{"compound": "Pb4Zr3TiO12", "space_group": "Cm", "system": "holes", "method": "r²SCAN with spin–orbit coupling", "highest power factor over relaxation time (with a coefficient of at least 100 microvolt per K, 300 K) [×10¹⁰ W/(m K² s)]": 13}